Calculated properties

## triclinic LiHC2O2 (No. 2)
r2SCAN results
heat of formation: -1.1 eV atom⁻¹

## orthorhombic Li2HgPb5 (No. 63)
r2SCAN results
atomic volume: 26 Å³ per atom

## tetragonal TiVSi (No. 129)
r2SCAN results
frequency of the lowest Γ-point optical mode (negative values denote imaginary frequencies): 168.1 cm-1

## tetragonal Y2InSi2 (No. 127)
r2SCAN results
plasma energy: 3.68 eV
root-mean-square Fermi velocity: 6.15 ×10⁵ m/s
ρλ: 23.1 ×10⁻¹⁶ Ω m²
lowest Drude plasma frequency: 3.60 eV
highest plasma frequency ωp in any direction: 3.71 eV
resistivity × MFP along the best axis: 21.7 ×10⁻¹⁶ Ω m²

## cubic Zr6In2N (No. 225), B in an interstitial position
r2SCAN results
binding energy of a single interstitial B atom: 1.91 eV
change in cell volume induced by one extra boron atom: 10.4 Å^3
M_tot(host cell + one B atom) − M_tot(host cell): -7.96 μB

## NiSi2 on Si(001), with segregated Mg
r2SCAN results
interfacial energy γ: 0.44 J/m2

## cubic Mg3Cr2Si3O12 (No. 230), T = 300 K
r2SCAN+U results
frequency ω at which the normalized cumulative κL of 100 nm grains reaches 50%: 116 cm-1
frequency ω at which the normalized cumulative κL of 100 nm grains reaches 90%: 455 cm-1

## monoclinic WO(P2O7) (No. 12), Cl at the O position, 4i site, fractional coordinates 0.01, 0, 0.76, growth regime where this defect forms most readily
r2SCAN+rVV10 with HSE06 band edges results
remark: further charges may be stable
formation energy at the VBM for charge state +1: -2.37 eV

## monoclinic BaSc2Si3O10 (No. 11), Ba monovacancy
r2SCAN with HSE06 band edges results
remark: further charges may be stable
zero-phonon line energy E_ZPL for capture of an electron by the defect with charge -1: 4.85 eV
Franck–Condon relaxation energy on electron trapping by the -1 charge state: 1.37 eV
average phonon energy ⟨ħω⟩ for electron trapping at a defect of charge -1: 74 meV
lower bound on the Huang–Rhys factor S for electron capture in charge state -1: 18.6
classical barrier for electron capture by multiphonon emission at a center of charge -1: 2.20 eV
Eem (radiative e⁻ capture, initial charge -1): 3.47 eV

## K2MgGeSe4 (I-42m)
HSE06 results
calculated smallest direct band-gap energy Eg,dir: 2.97 eV
calculated band-gap energy (incl. SOC): 2.81 eV

## rhombohedral Ba6RhPd2Pt (No. 146)
r2SCAN results
PDOS(EF) of barium 5d orbitals per eV per atom of Ba: 0.62
PDOS(EF) of rhodium 4d orbitals per eV per atom of Rh: 0.17
PDOS(EF) of palladium 4d orbitals per eV per atom of Pd: 0.059
PDOS(EF) of platinum 5d orbitals per eV per atom of Pt: 0.073

## orthorhombic RbV2O4(IO3)3 (No. 46)
r2SCAN results
electron occupation of the 4p subshell per rubidium atom: 6.0
centroid of the occupied Rb 4p PDOS (E_VBM = 0): -8.51 eV
electron occupation of the 3d subshell per vanadium atom: 2.9
centroid of the occupied V 3d PDOS (E_VBM = 0): -3.59 eV
electron occupation of the 5p subshell per iodine atom: 2.2
centroid of the occupied I 5p PDOS (E_VBM = 0): -5.20 eV

## orthorhombic Ca5Al2P6 (No. 55), T = 600 K
r2SCAN results
single-grain lattice thermal conductivity κl (a axis, 100 nm grain): 1.8 W/m·K
grain-interior phonon thermal conductivity parallel to b at 100 nm grain size: 1.5 W/m·K
c-axis lattice thermal conductivity of a single 100 nm grain: 2.6 W/m·K

## monoclinic CsRbK2Cd4As4 (No. 12), uniaxially strained by +2.4% along [001], zero transverse strain
MACE-MPA-0 (machine-learned potential) results
remark: without LO-TO splitting
highest optical phonon frequency at Γ: 179 cm-1

## NaAlSi2O6 jadeite, T = 300 K
r2SCAN results
single-grain lattice thermal conductivity κl (a axis, 100 nm grain): 5.0 W/m·K
grain-interior phonon thermal conductivity parallel to b at 100 nm grain size: 5.2 W/m·K
c-axis lattice thermal conductivity of a single 100 nm grain: 8.3 W/m·K

## orthorhombic Ba3AlHO4 (No. 62), T = 300 K
r2SCAN results
single-grain lattice thermal conductivity κl (a axis, 100 nm grain): 1.4 W/m·K
grain-interior phonon thermal conductivity parallel to b at 100 nm grain size: 1.4 W/m·K
c-axis lattice thermal conductivity of a single 100 nm grain: 1.4 W/m·K

## GeV2O6 (P-1)
r2SCAN results
magnetization M: 0.2 μB per atom

## Bi2SF4 (P42/mnm)
r2SCAN results
remark: has imaginary modes
high-frequency dielectric constant: 7.35
RI: 2.71
double refraction: 0.267
below-gap reflectance: 0.213
electronic polarizability αe: 16.9 Å³ per formula unit
highest polar LO phonon frequency: 364 cm-1

## PtSe2/GeSe heterobilayer
HSE06 with r2SCAN's spin-orbit shift results
calculated band gap of GeSe: 1.82 eV
calculated band gap of PtSe2: 1.74 eV

## tetragonal MnCo2GaC (No. 123)
r2SCAN results
Co quadrupolar coupling constant CQ (absolute value): 30.8 MHz
highest-frequency Co NQR line: 6.49 MHz
main component Vzz of the EFG tensor at Ga: 3.25 ×10²¹ V/m²
asymmetry parameter η of the Ga EFG tensor: 0.15
Ga quadrupolar coupling constant CQ (absolute value): 13.4 MHz
highest-frequency Ga NQR line: 6.75 MHz

## Ba2DySbO6 (Fm-3m), electrons
HSE06 results
highest power factor normalised by the relaxation time at 300 K with a Seebeck coefficient of magnitude no less than 100 microvolts per K: 2.5 ×10¹⁰ W/(m K² s)
highest power factor normalised by the relaxation time at 600 K with a Seebeck coefficient of magnitude no less than 100 microvolts per K: 7.4 ×10¹⁰ W/(m K² s)

## junction between ZnO and Mg0.1875Cd0.0625Zn0.75O grown on ZnO(10−10)
HSE06+SOC results
conduction band discontinuity ΔEc (positive if higher in Mg0.1875Cd0.0625Zn0.75O): 0.0959 eV
calculated band gap of ZnO: 2.47 eV
calculated band gap of Mg0.1875Cd0.0625Zn0.75O: 2.72 eV

## orthorhombic perovskite yttrium cobaltite
r2SCAN+U results
C11: 320 GPa
C12: 136 GPa
C13: 184 GPa
C22: 412 GPa
C23: 134 GPa
C33: 332 GPa

## hexagonal GaN (11-20) on top of Cu2ZnSnS4 (001), coincidence cell 3
r2SCAN+rVV10 with HSE06 band edges results
valence band discontinuity ΔEv (positive if higher in GaN): -0.395 eV
conduction band discontinuity ΔEc (positive if higher in GaN): 1.47 eV

## trigonal BaPtIrO6 (No. 149)
r2SCAN results
Ir–O nearest-neighbor distance: 1.94 Å
Pt–O nearest-neighbor distance: 2.00 Å
Ba–O nearest-neighbor distance: 2.67 Å

## tetragonal Sr5AgGa2 (No. 140)
r2SCAN results
PDOS(EF) of strontium 4d orbitals per eV per atom of Sr: 0.59
PDOS(EF) of silver 4d orbitals per eV per atom of Ag: 0.021
PDOS(EF) of gallium 4s orbitals per eV per atom of Ga: 0.010
PDOS(EF) of gallium 4p orbitals per eV per atom of Ga: 0.72

## trigonal Sr2H3Br (No. 164)
BLYP results
remark: without LO-TO splitting
highest optical phonon frequency at Γ: 952 cm-1

## Rb3Tm2BiTe6 (C2/m)
r2SCAN+rVV10 results
conduction-band effective mass: 0.91 m_e

## tetragonal Hf2In (No. 140)
r2SCAN+rVV10 results
heat of formation: -0.1 eV atom⁻¹

## GaSb (111)A on top of ZnGeO3 (0001)
r2SCAN+rVV10 with HSE06 band edges results
valence band discontinuity ΔEv (positive if higher in GaSb): 3.91 eV
conduction band discontinuity ΔEc (positive if higher in GaSb): 0.0619 eV

## rhombohedral Sn3SSe5 (No. 146), sheared by +1.2% between the [1-100] and [11-20] axes
MACE-MPA-0+D3(BJ) (machine-learned potential) results
frequency of the lowest Γ-point optical mode (negative values denote imaginary frequencies): 59.74 cm-1

## trigonal Y2Mg3Ag4 (No. 164)
r2SCAN results
Ag–Ag nearest-neighbor distance: 2.72 Å
Mg–Ag nearest-neighbor distance: 2.88 Å
Y–Ag nearest-neighbor distance: 2.96 Å